r²SCAN+rVV10 gives amorphous Si93La7 oxynitride with 63% N (remark: a learned potential made the glass) a vibrational entropy at 300 K of 1.43 k_B per atom and a zero-point energy of 106 meV/atom. r²SCAN+rVV10 gives Si/Mg-doped In₂O₃ glass (8 cation % Si and 7 cation % Mg) (remark: a learned potential made the glass) a vibrational entropy at 300 K of 2.57 k_B per atom and a zero-point energy of 64.6 meV/atom. r²SCAN+rVV10 predicts that germanium-arsenic-tellurium glass (11 at.% Ge, 40 at.% As and 49 at.% Te) (remark: a learned potential made the glass) has a vibrational entropy at 300 K of 5.40 k_B per atom and a zero-point energy of 22.6 meV/atom. r²SCAN+rVV10 predicts that Si-Mg-Al-O glass (cation ratio Si:Mg:Al = 56:38:6) (remark: a learned potential made the glass) has a vibrational entropy at 300 K of 1.77 k_B per atom and a zero-point energy of 93.9 meV/atom. r²SCAN predicts that glassy cobalt-zirconium-boron (69 at.% Co, 7 at.% Zr and 24 at.% B) (remark: a learned potential made the glass) has a vibrational entropy at 300 K of 2.98 k_B per atom and a zero-point energy of 50.4 meV/atom. r²SCAN+rVV10 predicts that Ta-Al-Ti-O glass (cation ratio Ta:Al:Ti = 65:27:8) (remark: a learned potential made the glass) has a vibrational entropy at 300 K of 2.21 k_B per atom and a zero-point energy of 76.8 meV/atom. r²SCAN predicts that glassy zirconium-iridium-silicon-phosphorus (56 at.% Zr, 14 at.% Ir, 5 at.% Si and 25 at.% P) (remark: a learned potential made the glass) has a vibrational entropy at 300 K of 3.90 k_B per atom and a zero-point energy of 34.8 meV/atom. r²SCAN gives amorphous Co73B22Zr5 (remark: a learned potential made the glass) a vibrational entropy at 300 K of 2.99 k_B per atom and a zero-point energy of 49.8 meV/atom. r²SCAN+rVV10 gives Si-Zr-La-P-O glass (cation ratio Si:Zr:La:P = 53:21:14:12) (remark: a learned potential made the glass) a vibrational entropy at 300 K of 2.02 k_B per atom and a zero-point energy of 91.0 meV/atom. r²SCAN+rVV10 gives In-Ge-Si-O glass (cation ratio In:Ge:Si = 50:30:20) (remark: a learned potential made the glass) a vibrational entropy at 300 K of 2.33 k_B per atom and a zero-point energy of 75.9 meV/atom. r²SCAN+rVV10 gives B-P-Al-O glass (cation ratio B:P:Al = 59:23:18) (remark: a learned potential made the glass) a vibrational entropy at 300 K of 1.64 k_B per atom and a zero-point energy of 118 meV/atom. r²SCAN+rVV10 predicts that amorphous Ge23Sn14Te32Se31 (remark: a learned potential made the glass) has a vibrational entropy at 300 K of 5.44 k_B per atom and a zero-point energy of 22.2 meV/atom. r²SCAN+rVV10 predicts that (Sn₀.₇₈Ge₀.₂₂)O₂ glass (remark: a learned potential made the glass) has a vibrational entropy at 300 K of 2.32 k_B per atom and a zero-point energy of 71.2 meV/atom. r²SCAN+rVV10 predicts that antimony-selenium-sulfur glass (32 at.% Sb, 63 at.% Se and 5 at.% S) (remark: a learned potential made the glass) has a vibrational entropy at 300 K of 5.34 k_B per atom and a zero-point energy of 22.6 meV/atom. r²SCAN+rVV10 predicts that Al-K-Ca-Si-O glass (cation ratio Al:K:Ca:Si = 38:25:21:16) (remark: a learned potential made the glass) has a vibrational entropy at 300 K of 2.30 k_B per atom and a zero-point energy of 78.0 meV/atom. r²SCAN+rVV10 gives amorphous Ta59Y22La19 oxide (remark: a learned potential made the glass) a vibrational entropy at 300 K of 2.57 k_B per atom and a zero-point energy of 66.7 meV/atom.